[HSE06] tetragonal SbGaO₂S [P4mm, no. 99]: unit cell volume (5 atoms) = 77.07 Å³
[HSE06] tetragonal HfZrMn₂Rh₂Ge₂ [P4̄m2, no. 115]: conventional cell volume = 116.0 Å³, number of atoms in the cell = 8, volume per atom = 14.50 Å³
[r²SCAN+rVV10] trigonal Cs₃SrGe₂Cl₉ [P3̄m1, no. 164]: volume of the conventional unit cell = 465.2 Å³, number of formula units Z = 1
[LDA] trigonal CaH₂Te₂ [P3̄m1, no. 164]: unit cell volume (Z = 1) = 123.4 Å³
[SevenNet-l3i5 (machine-learned potential)] fcc calcium [Fm3̄m, no. 225]: volume of the conventional unit cell = 169.1 Å³, number of atoms in the cell = 4
[r2SCAN] orthorhombic Sc₃AlAsS₃ [Immm, no. 71]: volume of the conventional unit cell = 294.5 Å³, number of atoms in the cell = 16, volume per atom = 18.41 Å³
[PBE0] rhombohedral indium fluoride [R3̄c, no. 167]: volume of the unit cell (hexagonal axes, Z = 6) = 394.6 Å³, volume per atom = 16.44 Å³
[PBE] Li5Sb [R32]: cell volume V (hexagonal axes) = 331.0 Å³, number of atoms in the cell = 18
[PBEsol] monoclinic Sr₂TeSeV₄O₁₆ [C2/m, no. 12]: cell volume (48 atoms) = 724.7 Å³
[r2SCAN] monoclinic Hf₂TiTaO₈ [P2, no. 3]: volume of the conventional unit cell = 158.9 Å³, number of formula units Z = 1
[PBE+D3(BJ)] CuSn4 [Ccce]: cell volume V = 480.8 Å³, number of formula units Z = 4, volume per atom = 24.04 Å³
[OFR2] hexagonal Mn₃Sn [P6₃/mmc, no. 194]: unit cell volume (Z = 2) = 107.8 Å³
[r2SCAN] tetragonal potassium nitride [P4/mmm, no. 123]: cell volume = 177.0 Å³, number of formula units Z = 1, volume per atom = 44.26 Å³
[r²SCAN+rVV10] LuGeTe3 [P-31m]: volume of the unit cell (10 atoms) = 326.5 Å³
[r2SCAN] TaON [P21/m]: unit-cell volume = 64.74 Å³, number of formula units Z = 2
[PBE0] Ca4LaO(BO3)3 [Cm]: cell volume (Z = 2) = 466.6 Å³